| compound | symmetry | case | functional | result | experiment |
|---|---|---|---|---|---|
| zinc selenide | - | +0.5% strain applied along the [110] axis | DFT-LDA | theoretical bandgap 0.98 eV | unstrained ZnSe (F-43m): band gap = 2.6 eV (0 K) |
| Pd2Pt5In | Pbam | - | r2SCAN meta-GGA | imaginary part of the dielectric constant due to interband transitions at 3 eV 11; imaginary part of the dielectric constant due to interband transitions at 5 eV 4.9 | - |
| WVS2Se2 | P3m1 | neutral V-on-W antisite (next to 3 S and 3 Se), 36-atom cell | PBEsol+DMFT | maximum long-time d-shell magnetic moment in the paramagnetic phase 0.530 μ_B; max. instantaneous d moment 1.843 μ_B | - |
| HfZr2C3 | C2/m | - | HSE06 hybrid DFT | theoretical bandgap 0.00 eV | - |